GeMg₂ [Pnma] by DFT (LDA) -> density of electronic states g(E) within roughly 0.4 eV on either side of the Fermi level 0.219 states/eV per atom
FeMnNi₂ [Pmmm], (3+3) SL by DFT-PBEsol (remark: doubtful) -> density of electronic states g(E) within roughly 0.4 eV on either side of the Fermi level 0.920 states/eV per atom, spin polarization near the Fermi level -5.27 %, Voigt–Reuss–Hill shear modulus 101.3 GPa, E_Hill 255.4 GPa, maximum local spin moment 2.750 μ_B, ν_H 0.260
Al₄Ca₅ [C2/m], Si-for-Al substitution (Si_Al) (next to 1 Al), 1 in every 16 substituted by DFT-r2SCAN -> density of electronic states g(E) within roughly 0.4 eV on either side of the Fermi level 0.641 states/eV per atom
Hf₃Se₉TeTi₂ [P3m1], uniaxial strain ε = -1.5% along [112̄0] by r2SCAN+D3(BJ) (remark: doubtful: the average over energy may be far from the value at the Fermi level itself, and can even change the other way) -> density of electronic states g(E) within roughly 0.4 eV on either side of the Fermi level 0.203 states/eV per atom
YbRu2Si2 [I4/mmm], neutral Ru vacancy, 25-atom cell by HISS (remark: doubtful) -> density of electronic states g(E) within roughly 0.4 eV on either side of the Fermi level 0.344 states/eV per atom
Mo₃Si₄Zr₂ [P2₁/c], neutral Mo-on-Zr antisite (Mo_Zr), periodic cell with 36 atoms by DFT-HSE06 -> density of electronic states g(E) within roughly 0.4 eV on either side of the Fermi level 0.460 states/eV per atom
FeMnPt₂ [C2/m] by DFT-r2SCAN -> density of electronic states g(E) within roughly 0.4 eV on either side of the Fermi level 0.536 states/eV per atom, spin polarization near the Fermi level -56.81 %, largest normal-mode wavenumber at the simulation cell's Brillouin-zone center 249.8 cm-1, maximum local spin moment 4.112 μ_B
AlCuNiTi [F4̄3m] by DFT-HSE06 -> density of electronic states g(E) within roughly 0.4 eV on either side of the Fermi level 0.332 states/eV per atom
Hf3SnSe6Te2, sheet by HISS -> density of electronic states g(E) within roughly 0.4 eV on either side of the Fermi level 0.070 states/eV per atom
CuO₃Sr₂ [Immm] by DFT-HSE06 -> density of electronic states g(E) within roughly 0.4 eV on either side of the Fermi level 0.089 states/eV per atom
ordered RuSi₁.₅Ge₀.₅ [Pn3̄m], lattice parameters set to Co₂Si₃Ge values by DFT-r2SCAN -> density of electronic states g(E) within roughly 0.4 eV on either side of the Fermi level 0.493 states/eV per atom
NbSi₂Ti₃ [Cmcm] by BEEF-vdW -> density of electronic states g(E) within roughly 0.4 eV on either side of the Fermi level 0.626 states/eV per atom